Computed values

Sc2SeSn (#59) was studied in r2SCAN, where its unit cell volume (Z = 2) equals 183.5 Å³.